First-principles data

With r²SCAN, we obtain for tetragonal Ta4Ir5Zn (P4/mmm) a conventional cell volume (10 atoms) of 154.2 Å³ and a volume per atom of 15.42 Å³. Calculations on orthorhombic yttrium tantalate (Cmc21) with SevenNet-l3i5 (machine-learned potential) yield a conventional cell volume of 327.3 Å³, a number of formula units Z of 4 and a volume per atom of 13.64 Å³.